Calculations on neutral antisite Sb on the In sublattice (Sb_In) (site 3 of 3) in In₅As₂Sb₃ [C2/m, no. 12] (30-atom cell) with DFT (PBEsol) yield a D(E) averaged from about 0.4 eV below to about 0.4 eV above E_F of 0.499 states/eV per atom.
With HSE06+SOC, we obtain for negative charge carriers (e⁻) in Ba₂Ti₇O₁₆ [R3̄, no. 148] (remark: The electrons are so heavy that they may hop rather than move in bands, which the calculation assumes) a highest power factor normalised by the relaxation time at 300 K of 18 ×10¹⁰ W/(m K² s), a highest power factor normalised by the relaxation time at 600 K of 25 ×10¹⁰ W/(m K² s) and a highest power factor normalised by the relaxation time at 900 K of 27 ×10¹⁰ W/(m K² s).
With MS2, we obtain for MnAu₅ [P6̄2m, no. 189] (at 6 GPa) a magnetic moment per atom of 0.73 Bohr magnetons per atom.
Calculations on InAl₃As₄ [I4̄2m, no. 121] with r²SCAN+rVV10 yield a V/N of 23.9 Å³/atom.